Computed values

Q: What does learned potential, on a structure that it relaxed and DFT didn't give for a (10-10)-oriented hP6-tungsten diboride surface?
A: The N adsorption energy from a machine-learned potential (structure relaxed with the same potential) is -1.35 eV, the O adsorption energy from a machine-learned potential (structure relaxed with the same potential) is -1.62 eV and the nitrogen adsorption energy minus oxygen adsorption energy with structures relaxed and evaluated by a machine-learning potential is 0.27 eV.